DFT results

compound; space group; method; result
C11H13CuNO6; P21; r2SCAN+rVV10; "VB effective density of states at 300 K 9.6e+20 cm⁻³; energy separation to the next valence band of the same spin 0.00 eV; energy separation between the spin-up and spin-down valence-band maxima 0.01 eV"
CaF6Na2Ni; P21/c; r2SCAN+U; "VB effective density of states at 300 K 2.5e+21 cm⁻³; energy separation to the next valence band of the same spin 0.00 eV; energy separation between the spin-up and spin-down valence-band maxima 0.14 eV"
MnO8P2Sr; P-1; r2SCAN+U; "VB effective density of states at 300 K 2.7e+20 cm⁻³; energy separation to the next valence band of the same spin 0.13 eV; energy separation between the spin-up and spin-down valence-band maxima 0.05 eV"
Mn3Ni2O8; C2/m; r2SCAN+U; "VB effective density of states at 300 K 9.3e+19 cm⁻³; energy separation to the next valence band of the same spin 0.42 eV; energy separation between the spin-up and spin-down valence-band maxima 0.11 eV"
FrK2O2Pt; Pnnm; r²SCAN; "VB effective density of states at 300 K 1.1e+21 cm⁻³; energy separation to the next valence band of the same spin 0.00 eV; energy separation between the spin-up and spin-down valence-band maxima 0.26 eV"
AgCuF8Hg2; P-1; r²SCAN; "VB effective density of states at 300 K 4.6e+20 cm⁻³; energy separation to the next valence band of the same spin 0.05 eV; energy separation between the spin-up and spin-down valence-band maxima 0.14 eV"
C14H12CuN6O2S2; P-1; r2SCAN+rVV10; "VB effective density of states at 300 K 8.7e+20 cm⁻³; energy separation to the next valence band of the same spin 0.43 eV; energy separation between the spin-up and spin-down valence-band maxima 0.20 eV"
C14H12CuN6NiO2; C2/c; r2SCAN+rVV10; "VB effective density of states at 300 K 3.9e+20 cm⁻³; energy separation to the next valence band of the same spin 0.07 eV; energy separation between the spin-up and spin-down valence-band maxima 0.00 eV"
MoO6Sr2V; Cmmm; r2SCAN+U; "VB effective density of states at 300 K 6.5e+19 cm⁻³; energy separation to the next valence band of the same spin 0.64 eV; energy separation between the spin-up and spin-down valence-band maxima 0.37 eV"
CrV2O4; I41/a; r2SCAN+U; "VB effective density of states at 300 K 4.3e+20 cm⁻³; energy separation to the next valence band of the same spin 0.00 eV"
CoHfNaS3; P21/m; r²SCAN; "VB effective density of states at 300 K 1.2e+20 cm⁻³; energy separation to the next valence band of the same spin 0.06 eV; energy separation between the spin-up and spin-down valence-band maxima 0.04 eV"
RbMnPaO5; Cc; r2SCAN+U; "VB effective density of states at 300 K 3.1e+20 cm⁻³; energy separation to the next valence band of the same spin 0.15 eV; energy separation between the spin-up and spin-down valence-band maxima 1.15 eV"